Simulation summary

With r²SCAN, we obtain for Pa3Pt3Bi4 (I-43d) a formation energy per atom of -0.69 eV per atom.